We ran r²SCAN+D4 on SbSeBr (Pnma, orthorhombic) and found that its frequency of ¹²¹Sb's highest NQR line is 81.1 MHz.